{"compound": "Cs2NpIr3O12", "space_group": "R-3m, no. 166", "method": "r²SCAN", "energy above the hull (EAH) [meV atom⁻¹]": 6, "cohesive energy (E_coh) [eV per atom]": 4.95, "Fermi-level density of states [per eV per atom]": 0.33, "Sommerfeld parameter γ from the bare DOS at E_F [mJ/(mol K²)]": 13.9, "volumetric mass density [g cm⁻³]": 7.63, "formation enthalpy with spin-orbit coupling [eV per atom]": -1.589}
{"compound": "Ti4Ru5Al", "space_group": "P4/mmm", "method": "r²SCAN", "energy above the hull (EAH) [meV atom⁻¹]": 11, "cohesive energy (E_coh) [eV per atom]": 6.23, "Fermi-level density of states [per eV per atom]": 0.22, "Sommerfeld parameter γ from the bare DOS at E_F [mJ/(mol K²)]": 5.1, "volumetric mass density [g cm⁻³]": 8.46}
{"compound": "LaCeAg2Sb4", "space_group": "P4mm, no. 99", "method": "r2SCAN+rVV10", "energy above the hull (EAH) [meV atom⁻¹]": 0.0, "cohesive energy (E_coh) [eV per atom]": 4.09, "Fermi-level density of states [per eV per atom]": 0.37, "Sommerfeld parameter γ from the bare DOS at E_F [mJ/(mol K²)]": 7.04, "volumetric mass density [g cm⁻³]": 7.88, "formation enthalpy with spin-orbit coupling [eV per atom]": -0.826}
{"compound": "LaScMg6", "space_group": "P4/mmm, no. 123", "method": "r²SCAN", "energy above the hull (EAH) [meV atom⁻¹]": 24, "cohesive energy (E_coh) [eV per atom]": 2.35, "Fermi-level density of states [per eV per atom]": 0.51, "Sommerfeld parameter γ from the bare DOS at E_F [mJ/(mol K²)]": 9.68, "volumetric mass density [g cm⁻³]": 2.79}
{"compound": "VRhAu", "space_group": "Cmcm, no. 63", "method": "r²SCAN", "energy above the hull (EAH) [meV atom⁻¹]": 74, "cohesive energy (E_coh) [eV per atom]": 4.74, "Fermi-level density of states [per eV per atom]": 0.60, "Sommerfeld parameter γ from the bare DOS at E_F [mJ/(mol K²)]": 4.26, "volumetric mass density [g cm⁻³]": 12.95, "formation enthalpy with spin-orbit coupling [eV per atom]": -0.232}
{"compound": "Hf3ZrMn8", "space_group": "R3m, no. 160", "method": "r²SCAN", "energy above the hull (EAH) [meV atom⁻¹]": 37, "cohesive energy (E_coh) [eV per atom]": 4.37, "Fermi-level density of states [per eV per atom]": 0.61, "Sommerfeld parameter γ from the bare DOS at E_F [mJ/(mol K²)]": 17.3, "volumetric mass density [g cm⁻³]": 9.26, "formation enthalpy with spin-orbit coupling [eV per atom]": -0.152}
{"compound": "Y2Ni3P", "space_group": "Fmmm, no. 69", "method": "r²SCAN", "energy above the hull (EAH) [meV atom⁻¹]": 94, "cohesive energy (E_coh) [eV per atom]": 5.03, "Fermi-level density of states [per eV per atom]": 0.46, "Sommerfeld parameter γ from the bare DOS at E_F [mJ/(mol K²)]": 6.54, "volumetric mass density [g cm⁻³]": 6.28}
{"compound": "Mg8Sn4Bi", "space_group": "Pm-3m", "method": "r²SCAN", "energy above the hull (EAH) [meV atom⁻¹]": 129, "cohesive energy (E_coh) [eV per atom]": 2.36, "Fermi-level density of states [per eV per atom]": 0.26, "Sommerfeld parameter γ from the bare DOS at E_F [mJ/(mol K²)]": 8.1, "volumetric mass density [g cm⁻³]": 4.31, "formation enthalpy with spin-orbit coupling [eV per atom]": -0.127}
{"compound": "CoFeS4", "space_group": "P2/m, no. 10", "method": "r²SCAN", "energy above the hull (EAH) [meV atom⁻¹]": 18, "cohesive energy (E_coh) [eV per atom]": 4.01, "Fermi-level density of states [per eV per atom]": 0.19, "Sommerfeld parameter γ from the bare DOS at E_F [mJ/(mol K²)]": 2.70, "volumetric mass density [g cm⁻³]": 4.83}
{"compound": "Sc8PtGa2", "space_group": "C2/m, no. 12", "method": "r²SCAN", "energy above the hull (EAH) [meV atom⁻¹]": 73, "cohesive energy (E_coh) [eV per atom]": 4.47, "Fermi-level density of states [per eV per atom]": 0.84, "Sommerfeld parameter γ from the bare DOS at E_F [mJ/(mol K²)]": 21.8, "volumetric mass density [g cm⁻³]": 4.86, "formation enthalpy with spin-orbit coupling [eV per atom]": -0.509}
{"compound": "Ir3PdSn4", "space_group": "P2/m, no. 10", "method": "r²SCAN", "energy above the hull (EAH) [meV atom⁻¹]": 0.0, "cohesive energy (E_coh) [eV per atom]": 5.14, "Fermi-level density of states [per eV per atom]": 0.40, "Sommerfeld parameter γ from the bare DOS at E_F [mJ/(mol K²)]": 7.44, "volumetric mass density [g cm⁻³]": 12.26, "formation enthalpy with spin-orbit coupling [eV per atom]": -0.307}
{"compound": "Ir2TaGa", "space_group": "P4/mmm, no. 123", "method": "r²SCAN", "energy above the hull (EAH) [meV atom⁻¹]": 17, "cohesive energy (E_coh) [eV per atom]": 6.90, "Fermi-level density of states [per eV per atom]": 0.36, "Sommerfeld parameter γ from the bare DOS at E_F [mJ/(mol K²)]": 3.44, "volumetric mass density [g cm⁻³]": 17.83, "formation enthalpy with spin-orbit coupling [eV per atom]": -0.624}
{"compound": "MnNi6As", "space_group": "P4/mmm", "method": "r²SCAN", "energy above the hull (EAH) [meV atom⁻¹]": 32, "cohesive energy (E_coh) [eV per atom]": 4.42, "Fermi-level density of states [per eV per atom]": 0.55, "Sommerfeld parameter γ from the bare DOS at E_F [mJ/(mol K²)]": 10.40, "volumetric mass density [g cm⁻³]": 8.92}
{"compound": "YPt3Sb", "space_group": "I4mm, no. 107", "method": "r²SCAN", "energy above the hull (EAH) [meV atom⁻¹]": 131, "cohesive energy (E_coh) [eV per atom]": 5.58, "Fermi-level density of states [per eV per atom]": 0.40, "Sommerfeld parameter γ from the bare DOS at E_F [mJ/(mol K²)]": 4.75, "volumetric mass density [g cm⁻³]": 13.1, "formation enthalpy with spin-orbit coupling [eV per atom]": -0.806}
{"compound": "La5RuIn", "space_group": "P4/mmm, no. 123", "method": "r²SCAN", "energy above the hull (EAH) [meV atom⁻¹]": 78, "cohesive energy (E_coh) [eV per atom]": 4.36, "Fermi-level density of states [per eV per atom]": 1.00, "Sommerfeld parameter γ from the bare DOS at E_F [mJ/(mol K²)]": 16.59, "volumetric mass density [g cm⁻³]": 7.02}
{"compound": "NbPo2", "space_group": "R3m, no. 160", "method": "r2SCAN+rVV10", "energy above the hull (EAH) [meV atom⁻¹]": 20, "cohesive energy (E_coh) [eV per atom]": 4.12, "Fermi-level density of states [per eV per atom]": 0.22, "Sommerfeld parameter γ from the bare DOS at E_F [mJ/(mol K²)]": 1.53, "volumetric mass density [g cm⁻³]": 9.37, "formation enthalpy with spin-orbit coupling [eV per atom]": -0.131}
{"compound": "BaMg2", "space_group": "P63/mmc", "method": "r²SCAN", "energy above the hull (EAH) [meV atom⁻¹]": 0.0, "cohesive energy (E_coh) [eV per atom]": 1.92, "Fermi-level density of states [per eV per atom]": 0.82, "Sommerfeld parameter γ from the bare DOS at E_F [mJ/(mol K²)]": 5.82, "volumetric mass density [g cm⁻³]": 3.03}
{"compound": "Ba5Ag2Ga", "space_group": "I4/mcm, no. 140", "method": "r²SCAN", "energy above the hull (EAH) [meV atom⁻¹]": 23, "cohesive energy (E_coh) [eV per atom]": 2.58, "Fermi-level density of states [per eV per atom]": 0.77, "Sommerfeld parameter γ from the bare DOS at E_F [mJ/(mol K²)]": 14.48, "volumetric mass density [g cm⁻³]": 4.98}
{"compound": "Y2Rh3Ir", "space_group": "R-3m, no. 166", "method": "r²SCAN", "energy above the hull (EAH) [meV atom⁻¹]": 0.0, "cohesive energy (E_coh) [eV per atom]": 6.08, "Fermi-level density of states [per eV per atom]": 0.47, "Sommerfeld parameter γ from the bare DOS at E_F [mJ/(mol K²)]": 6.66, "volumetric mass density [g cm⁻³]": 10.66, "formation enthalpy with spin-orbit coupling [eV per atom]": -0.804}
{"compound": "BaAg10In2", "space_group": "Fmmm, no. 69", "method": "r²SCAN", "energy above the hull (EAH) [meV atom⁻¹]": 72, "cohesive energy (E_coh) [eV per atom]": 2.81, "Fermi-level density of states [per eV per atom]": 0.29, "Sommerfeld parameter γ from the bare DOS at E_F [mJ/(mol K²)]": 8.8, "volumetric mass density [g cm⁻³]": 8.94}
{"compound": "HfNbNi14", "space_group": "P4/mmm", "method": "r²SCAN", "energy above the hull (EAH) [meV atom⁻¹]": 50, "cohesive energy (E_coh) [eV per atom]": 5.02, "Fermi-level density of states [per eV per atom]": 0.69, "Sommerfeld parameter γ from the bare DOS at E_F [mJ/(mol K²)]": 26.1, "volumetric mass density [g cm⁻³]": 9.89, "formation enthalpy with spin-orbit coupling [eV per atom]": -0.147}
{"compound": "La2PdCu5", "space_group": "Cmcm, no. 63", "method": "r²SCAN", "energy above the hull (EAH) [meV atom⁻¹]": 46, "cohesive energy (E_coh) [eV per atom]": 4.20, "Fermi-level density of states [per eV per atom]": 0.52, "Sommerfeld parameter γ from the bare DOS at E_F [mJ/(mol K²)]": 9.76, "volumetric mass density [g cm⁻³]": 7.90}
{"compound": "HfFeAl5", "space_group": "P4/mmm, no. 123", "method": "r²SCAN", "energy above the hull (EAH) [meV atom⁻¹]": 26, "cohesive energy (E_coh) [eV per atom]": 4.48, "Fermi-level density of states [per eV per atom]": 0.42, "Sommerfeld parameter γ from the bare DOS at E_F [mJ/(mol K²)]": 7.00, "volumetric mass density [g cm⁻³]": 5.48, "formation enthalpy with spin-orbit coupling [eV per atom]": -0.338}
{"compound": "Ce5YP6", "space_group": "C2/m, no. 12", "method": "r²SCAN", "energy above the hull (EAH) [meV atom⁻¹]": 5, "cohesive energy (E_coh) [eV per atom]": 5.47, "Fermi-level density of states [per eV per atom]": 1.07, "Sommerfeld parameter γ from the bare DOS at E_F [mJ/(mol K²)]": 30.1, "volumetric mass density [g cm⁻³]": 5.31}